Calculated properties

Task: estimate the r2SCAN+rVV10 result for amorphous Ge11As6Sb12Te71 (remark: a learned potential made the glass; this method failed its lab check; its conductivities tend to be low).
Answer: Allen-Feldman thermal conductivity at 100 K 0.140 W/(m K), Allen-Feldman thermal conductivity at 150 K 0.145 W/(m K), Allen-Feldman thermal conductivity at 200 K 0.147 W/(m K), Allen-Feldman thermal conductivity at 250 K 0.147 W/(m K), Allen-Feldman thermal conductivity at 400 K 0.148 W/(m K) and Allen-Feldman thermal conductivity at 500 K 0.149 W/(m K)

Q: What does r2SCAN+U+rVV10 give for FeAuBr4 (P-42c)?
A: The ab-plane hole mass is 2.7 m₀ and the hole effective mass along the c axis is 1.4 m₀.

Task: estimate the DFT-PBEsol result for Sc3Ag3ReSe8 (scandium silver rhenium selenide) (R-3m).
Answer: mean atomic volume 21.9 Å3/atom

Task: estimate the r2SCAN+rVV10 result for C7H3N2O6Rb (C2/c) (remark: elastically unstable).
Answer: C44 0.6 GPa, C55 6.3 GPa, C66 0.8 GPa, C15 -1.3 GPa, C25 -1.5 GPa and C35 -6.1 GPa